Calculated properties

We ran r2SCAN on tetragonal WNbSi₄ in #123 and found that its volume is 14.0 Å³ per atom.